[spin-polarised G₀W₀@HSE06] Mg4VO5 (space group I4/mmm, #139), start: HSE06: energy of the lowest unoccupied d state relative to the CBM (G0W0 on HSE06) = 1.12 eV
[TM] Sc6In2O (space group Fm-3m) (remark: doubtful: it includes the strain energy of another functional's geometry): E_f = -0.99 eV atom⁻¹
[r²SCAN+rVV10] Al3O3N (space group R-3m, #166), (10-10) face: surface energy per unit area = 2.38 J/m²
[r2SCAN] ScIrZn4 (space group F-43m): calculated Eg = 0.74 eV
[r²SCAN with HSE06 band edges] Sr2Zn2O2SeS (space group P3m1, #156), N incorporated on the O sublattice, crystallographic site 1c: x/a = 2/3, y/b = 1/3, z/c = 0.43: ZPL energy for hole capture by the -1 charge state = 1.69 eV, Franck–Condon shift for hole capture at charge -1 = 0.56 eV, mean energy of the phonons coupled to hole capture by a centre of charge -1 = 34 meV, lower bound on the HR factor for hole capture at charge -1 = 16.5, classical barrier for nonradiative hole capture in charge state -1 = 0.57 eV, photoluminescence peak energy for radiative recombination of a valence-band hole with the defect in charge state -1 = 1.13 eV
[r2SCAN] HfRhIrAl (space group F-43m, #216): DOS at EF with SOC = 0.64 per eV per atom, E_coh with spin-orbit coupling = 6.37 eV atom⁻¹
[BEEF-vdW] La2TaNbSe8 (space group C2): E_f = -1.17 eV atom⁻¹
[r2SCAN] BaNb8O14 (space group Pbam, #55), calculated at 300 K: frequency below which phonons contribute 50% of κL in 100 nm grains = 77 cm^-1, frequency below which phonons contribute 90% of κL in 100 nm grains = 222 cm^-1
[r2SCAN] Zr3Cu2Zn7 (space group R-3m): unscreened plasma frequency = 3.88 eV, rms Fermi velocity ⟨v_F²⟩^(1/2) = 4.48 ×10⁵ m/s, ρ·λ = 15.7 ×10⁻¹⁶ Ω m², ωp,min = 3.54 eV, maximum plasma frequency = 4.04 eV, ρλ product along the best axis = 14.5 ×10⁻¹⁶ Ω m²
[r2SCAN] Y2Al3 (space group Immm, #71): unscreened plasma frequency = 4.11 eV, rms Fermi velocity ⟨v_F²⟩^(1/2) = 5.02 ×10⁵ m/s, ρ·λ = 15.9 ×10⁻¹⁶ Ω m², ωp,min = 2.57 eV, maximum plasma frequency = 4.94 eV, ρλ product along the best axis = 11.0 ×10⁻¹⁶ Ω m²
[r2SCAN] brizziite (NaSbO3): linear pressure coefficient of Eg = 54.9 meV/GPa, calculated dE_g/d ln V = -4.07 eV, calculated derivative of the smallest direct gap with respect to ln V = -4.38 eV, bulk modulus B = 74.2 GPa
[r2SCAN] V3Si–SiGe(110) interface: interface energy per unit area = 0.87 J/m²
[r2SCAN] a-Al2O3–PdV interface (remark: a learned potential made the glass; this method failed a lab check: effective work function on HfO₂): effective metal work function = 4.35 eV
[r²SCAN+rVV10] glassy 75.4SiO2·9.3P2O5·15.3CaO (remark: a learned potential made the glass): average Ca Born effective charge Z* = 2.36 e, average O Born effective charge Z* = -1.62 e, average P Born effective charge Z* = 3.41 e, average Si Born effective charge Z* = 3.25 e
[r²SCAN+rVV10] Ba5Hf3O10(O2) (space group P2/m, #10): E_f = -3.38 eV atom⁻¹
[PET-OMAD-S (machine-learned potential)] InAlSb2 (space group Pmm2) (remark: without LO-TO splitting): highest phonon wavenumber at q = 0 (without LO–TO splitting) = 315 cm^-1
[HSE06+SOC] Ag2MgGeS4 (space group Pmn21), holes: max. power factor/τ (T = 300 K) = 9.5 ×10¹⁰ W/(m K² s), max. power factor/τ (T = 600 K) = 24 ×10¹⁰ W/(m K² s), max. power factor/τ (T = 900 K) = 35 ×10¹⁰ W/(m K² s)
[r2SCAN] BaY3Ir (space group P21/m, #11): Ba 5d projected DOS at the Fermi level (states/eV per Ba atom) = 0.90, Y 4d projected DOS at the Fermi level (states/eV per Y atom) = 0.79, Ir 5d projected DOS at the Fermi level (states/eV per Ir atom) = 0.16
[r2SCAN] Ir2NiGa (space group Fm-3m): μ_Ir = 0.45 μ_B, μ_Ni = 1.11 μ_B
[LDA] Mo8Ru (space group I4/mmm) (remark: doubtful: it includes the strain energy of another functional's geometry): E_f = 0.09 eV atom⁻¹
[r²SCAN+U+rVV10] MoOF3 (space group Cm): linear pressure coefficient of Eg = -55.4 meV/GPa, calculated dE_g/d ln V = 2.23 eV, calculated derivative of the smallest direct gap with respect to ln V = 1.52 eV, log-log slope of magnetic moment versus volume = 0.01, bulk modulus B = 40.2 GPa
[PET-OMat-S (machine-learned potential)] La4Ag2CdGa (space group R-3m, #166): cell volume per atom = 28.5 A^3/atom
[HSE06] VIrP (space group Pnma, #62): calculated Eg = 0.58 eV
[HSE06] ZnMn2F6 (space group Pnnm, #58): calculated smallest direct gap = 4.80 eV